Simulation summary

Compound  Symmetry  Case  Theory  Remark  Result
orthorhombic LuSbO4  Cmmm, no. 65  -  DFT (PBEsol)  -  volume 12.9 A^3/atom
orthorhombic cesium plutonium tungsten oxide (CsPuWO6)  Imma, no. 74  -  r2SCAN meta-GGA  -  distance between the nearest tungsten and oxygen atoms 1.91 angstrom; distance between the nearest plutonium and oxygen atoms 2.10 angstrom; distance between the nearest cesium and oxygen atoms 3.30 angstrom
orthorhombic bismuth indium tantalum oxide (BiIn2TaO8)  Cmmm, no. 65  -  r2SCAN meta-GGA  -  principal EFG component Vzz at the Bi site -31.6 ×10²¹ V/m²; Bi-site field-gradient asymmetry parameter 0.69; abs(CQ) for Bi 323 MHz; highest Bi NQR frequency 51.7 MHz; principal EFG component Vzz at the In site -5.31 ×10²¹ V/m²; In-site field-gradient asymmetry parameter 0.61
Cs2NpO4  I4/mmm  -  r2SCAN+U  -  energy above the ground-state hull 0.0 meV atom⁻¹; density 6.57 g/cc
Sr5YIn6  Immm  -  r2SCAN meta-GGA  -  formation energy from the elements -0.55 eV/atom
Tl3Bi2ScTe6  C2/m  -  r2SCAN+rVV10  -  energy above the ground-state hull 4 meV atom⁻¹; cohesive energy 3.20 eV/atom; density 7.58 g/cc; formation energy E_f calculated with spin–orbit coupling (SOC) -0.514 eV/atom
tetragonal ThAsTe  P4/nmm, no. 129  -  r2SCAN+rVV10  -  g(EF) 0.21 per eV per atom
W4Fe2Ge  Pnma  -  r2SCAN meta-GGA  -  density 15.34 g/cc; ΔE vs. competing phases 134 meV atom⁻¹; cohesive energy 6.33 eV/atom; Fermi-level density of states 0.55 per eV per atom
cubic gallium chromium telluride (GaCr2Te4)  Fd-3m, no. 227  -  HSE06 hybrid DFT  -  calculated bandgap energy 0.00 eV
orthorhombic SrScAgSeTe2 (110)  Cmcm, no. 63  slab thickness = 8.1 Å  HSE06 hybrid DFT  -  surface energy σ 0.45 J m⁻²
tetragonal strontium palladium gallium germanide (SrPdGaGe2)  I-4m2, no. 119  -  r2SCAN meta-GGA  -  principal EFG component Vzz at the Ge site -6.97 ×10²¹ V/m²; Ge-site field-gradient asymmetry parameter 0.67; abs(CQ) for Ge 33.0 MHz; highest Ge NQR frequency 5.30 MHz
UHSeBr  R3m  -  r2SCAN+rVV10  -  modulus of the U atomic spin moment with SO coupling 1.55 μB; total spin mag. moment incl. SO coupling 1.89 μB per formula unit
orthorhombic Sr2Mg2PdPtSi4  C222, no. 21  (100) plane strained biaxially by +2.25%  DFT (PBEsol)  -  frequency of the lowest Γ-point optical mode (negative values denote imaginary frequencies) 77.06 cm⁻¹
stannite-type CuZn2GaSe4  -  face: (1 1 0), atoms: as cut  a search for surface states (r2SCAN+rVV10)  -  calculated surface band gap 0.48 eV
tetragonal Cd2SnSiAs4  I-4, no. 82  In on the Cd site, 2a position (0, 0, 0), optimal growth conditions for forming this defect  r2SCAN+rVV10 with HSE06 band edges  -  E_form (EF at midgap) -0.02 eV
rhombohedral Ca-Sc-Mg-Zn compound CaSc2MgZn4  R-3m, no. 166  -  r2SCAN meta-GGA  -  hyperbolic spectral bandwidth Δ(ħω) 0.00 eV; interband ε2 averaged over 800–2500 nm 26
triclinic CuAsO2  P-1, no. 2  -  HSE06 hybrid DFT  -  calculated minimum vertical gap between the valence and conduction bands 2.45 eV; calculated band-gap energy (incl. SOC) 2.37 eV
tetragonal Mn-Cu-Zn compound Mn2CuZn (110)  P4mm, no. 99  -  r2SCAN meta-GGA  -  electron work function 4.48 eV
monoclinic Mg2SnGeP4  Pc, no. 7  -  r2SCAN+rVV10  -  shear modulus μ 31 GPa; modulus of elasticity 81 GPa
orthorhombic Ba2InSbSe5  Cmc21, no. 36  Mg on the In site  r2SCAN+rVV10 with HSE06 band edges  By its imaginary polar vibration the perfect crystal would distort at 0 K, and these numbers are for the undistorted form  ε(1−/0) − Ev 0.01 eV; Ec − ε(1−/0) 1.47 eV
orthorhombic Cr-Fe-Ir compound CrFeIr2  Pmmm, no. 47  (001) plane strained biaxially by +2%  DFT (PBEsol)  doubtful  local orbital moment on the most magnetic species 0.091 μB; strain-induced change in total energy 20.20 meV atom⁻¹; mean in-plane stress σ∥ (positive = tensile) 12.32 GPa
tetragonal Be(NO3)2·4H2O  I-42d, no. 122  -  r2SCAN+rVV10  -  principal EFG component Vzz at the N site 0.36 ×10²¹ V/m²; N-site field-gradient asymmetry parameter 0.92; abs(CQ) for N 0.176 MHz; highest N NQR frequency 0.173 MHz; principal EFG component Vzz at the Be site 0.00 ×10²¹ V/m²
orthorhombic yttrium sulfide (Y2S3)  Pnma, no. 62  P on the S site, 4c site (0.12, 0.25, 0.94)  r2SCAN with HSE06 band edges  further charges may be stable  ε(1+/3+) − Ev 0.50 eV; Ec − ε(1+/3+) 0.95 eV; ε(1−/1+) − Ev 1.19 eV; Ec − ε(1−/1+) 0.26 eV
CsNaMgPb  Ama2  -  SCAN+rVV10  doubtful: it includes the strain energy of another functional's geometry  formation energy from the elements -0.16 eV/atom